Calculated properties

We ran r²SCAN + SOC on electrons in Sc6MoO12 (R-3) (remark: The electrons are so heavy that they may hop rather than move in bands, which the calculation assumes) and found that its highest power factor over relaxation time (300 K) is 6.7 ×10¹⁰ W/(m K² s), its highest power factor over relaxation time (600 K) is 5.9 ×10¹⁰ W/(m K² s) and its highest power factor over relaxation time (900 K) is 5.8 ×10¹⁰ W/(m K² s). When NpTl2GeSe4 (P2/m) is calculated with HSE06, the calculated band gap is 1.04 eV. We ran HSE06 + SOC on the AlSb0.5625As0.4375/AlSb0.375As0.625 heterojunction, coherently strained to (001)-oriented InAs0.25P0.75 and found that its electron barrier from the first layer into the second is -0.124 eV, its hole barrier from the first layer into the second is 0.070 eV, its calculated first layer's gap is 1.516 eV and its calculated second layer's gap is 1.461 eV. We ran LDA on VCo (Pm-3m) and found that its density of states within about 0.2 eV of the Fermi level is 1.538 states/eV per atom, its mean Fermi velocity is 2.336 10⁵ m/s, its spin polarisation near the Fermi level is 26.19 %, its largest spin moment on one atom is 0.977 μB, its magnetocrystalline anisotropy (positive for an easy axis) is 0.000 meV/atom and its magnetocrystalline anisotropy per volume (positive for an easy axis) is 0.000 MJ/m³.